When orthorhombic RuLaCa5Ba2 (space group Cmcm) is calculated with r²SCAN, the cell volume V is 1526 Å³ and the number of atoms in the cell is 36.

We ran r²SCAN on tetragonal Ga2AgCuSe4 (space group I-4) and found that its unit cell volume is 373.2 Å³, its number of formula units Z is 2 and its volume per atom is 23.33 Å³.

We ran PBE+D3(BJ) on rhombohedral Al2TeSe (space group R3m) and found that its cell volume V (hexagonal axes) is 328.5 Å³ and its number of formula units Z is 3.

When monoclinic Sn6AuSe3S2 (space group C2/m) is calculated with r2SCAN+rVV10, the cell volume is 592.1 Å³ and the number of atoms in the cell is 24.

When hexagonal ZnLaSi (space group P-6m2) is calculated with r²SCAN, the cell volume V is 67.86 Å³ and the number of atoms in the cell is 3.

When beta′-AgZn (space group Pm-3m) is calculated with SevenNet-0 (machine-learned potential), the unit cell volume (Z = 1) is 32.58 Å³.

When orthorhombic Ga4BPAs4 (space group Imm2) is calculated with r²SCAN, the cell volume is 405.9 Å³ and the number of formula units Z is 2.

When cubic Ru2TaMg (space group Fm-3m) is calculated with r²SCAN, the unit cell volume (16 atoms) is 241.2 Å³.

When monoclinic RuAsSe (space group P21) is calculated with r2SCAN+rVV10, the conventional cell volume (Z = 4) is 210.7 Å³.

When tetragonal B2AsP (space group I-42d) is calculated with HSE06, the unit cell volume is 200.3 Å³ and the number of atoms in the cell is 16.

When rhombohedral MnGe2Te4 (space group R-3m) is calculated with r2SCAN+rVV10, the volume of the unit cell (hexagonal axes) is 571.2 Å³, the number of formula units Z is 3 and the volume per atom is 27.20 Å³.

We ran r²SCAN on trigonal ZnSr2I6 (space group P-31m) and found that its conventional cell volume (9 atoms) is 398.0 Å³.

When TmCuPb (space group P63mc) is calculated with r²SCAN, the volume of the unit cell is 129.5 Å³ and the number of atoms in the cell is 6.

We ran MACE-MPA-0 (machine-learned potential) on hexagonal InAgAu (space group P63/mmc) and found that its volume of the conventional unit cell (Z = 2) is 118.1 Å³.

We ran r²SCAN on TaTi5Fe2 (space group P-4m2) and found that its volume of the unit cell (Z = 1) is 119.2 Å³.

We ran r2SCAN+U+rVV10 on monoclinic SrNi2(PO4)2·2H2O (space group C2/m) and found that its unit-cell volume (38 atoms) is 357.6 Å³.